Within r²SCAN+rVV10, HgYCsSe3 (Cmcm, no. 63) is found to have a constant-volume heat capacity (Cv, 50 K) of 76.8 J/(mol K), a constant-volume heat capacity (Cv, 100 K) of 119.4 J/(mol K), a constant-volume heat capacity (Cv, 200 K) of 141.0 J/(mol K), a constant-volume heat capacity (Cv, 298 K) of 145.8 J/(mol K), a constant-volume heat capacity (Cv, 600 K) of 148.8 J/(mol K) and a constant-volume heat capacity (Cv, 1000 K) of 149.4 J/(mol K).
Within r²SCAN+rVV10, GaCs3Se3 (P21/c, no. 14) is found to have a constant-volume heat capacity (Cv, 50 K) of 103.6 J/(mol K), a constant-volume heat capacity (Cv, 100 K) of 143.5 J/(mol K), a constant-volume heat capacity (Cv, 200 K) of 164.5 J/(mol K), a constant-volume heat capacity (Cv, 298 K) of 170.1 J/(mol K), a constant-volume heat capacity (Cv, 600 K) of 173.6 J/(mol K) and a constant-volume heat capacity (Cv, 1000 K) of 174.3 J/(mol K).
CsAs3O8 (C2/c, no. 15) was studied in r²SCAN, where its constant-volume heat capacity (Cv, 50 K) equals 41 J/(mol K), its constant-volume heat capacity (Cv, 100 K) equals 85 J/(mol K), its constant-volume heat capacity (Cv, 200 K) equals 161 J/(mol K), its constant-volume heat capacity (Cv, 298 K) equals 210 J/(mol K), its constant-volume heat capacity (Cv, 600 K) equals 269 J/(mol K) and its constant-volume heat capacity (Cv, 1000 K) equals 288 J/(mol K).
As measured, GaS (P63/mmc) has a heat capacity of 46 J/(mol K) (298.15 K). GaS (R-3m) was studied in r²SCAN+rVV10, where its constant-volume heat capacity (Cv, 50 K) equals 11.0 J/(mol K), its constant-volume heat capacity (Cv, 100 K) equals 24.6 J/(mol K), its constant-volume heat capacity (Cv, 200 K) equals 39.4 J/(mol K), its constant-volume heat capacity (Cv, 298 K) equals 44.6 J/(mol K), its constant-volume heat capacity (Cv, 600 K) equals 48.4 J/(mol K) and its constant-volume heat capacity (Cv, 1000 K) equals 49.4 J/(mol K).
YLaS3 (Pnma, no. 62) was studied in r²SCAN+rVV10, where its constant-volume heat capacity (Cv, 50 K) equals 35.0 J/(mol K), its constant-volume heat capacity (Cv, 100 K) equals 74.0 J/(mol K), its constant-volume heat capacity (Cv, 200 K) equals 106.0 J/(mol K), its constant-volume heat capacity (Cv, 298 K) equals 115.5 J/(mol K), its constant-volume heat capacity (Cv, 600 K) equals 122.5 J/(mol K) and its constant-volume heat capacity (Cv, 1000 K) equals 124.0 J/(mol K).
Li4Be3As3O12Cl (P-43n, no. 218) was studied in r²SCAN, where its constant-volume heat capacity (Cv, 50 K) equals 44 J/(mol K), its constant-volume heat capacity (Cv, 100 K) equals 131 J/(mol K), its constant-volume heat capacity (Cv, 200 K) equals 281 J/(mol K), its constant-volume heat capacity (Cv, 298 K) equals 380 J/(mol K), its constant-volume heat capacity (Cv, 600 K) equals 506 J/(mol K) and its constant-volume heat capacity (Cv, 1000 K) equals 547 J/(mol K).
CsCl-type PdSc was studied in r²SCAN, where its constant-volume heat capacity (Cv, 50 K) equals 21.2 J/(mol K), its constant-volume heat capacity (Cv, 100 K) equals 36.4 J/(mol K), its constant-volume heat capacity (Cv, 200 K) equals 45.6 J/(mol K), its constant-volume heat capacity (Cv, 298 K) equals 47.8 J/(mol K), its constant-volume heat capacity (Cv, 600 K) equals 49.4 J/(mol K) and its constant-volume heat capacity (Cv, 1000 K) equals 49.6 J/(mol K).
Sr2Sb2O5 (Pnma, no. 62) was studied in r²SCAN, where its constant-volume heat capacity (Cv, 50 K) equals 48.6 J/(mol K), its constant-volume heat capacity (Cv, 100 K) equals 104.4 J/(mol K), its constant-volume heat capacity (Cv, 200 K) equals 161.1 J/(mol K), its constant-volume heat capacity (Cv, 298 K) equals 187.2 J/(mol K), its constant-volume heat capacity (Cv, 600 K) equals 213.3 J/(mol K) and its constant-volume heat capacity (Cv, 1000 K) equals 220.5 J/(mol K).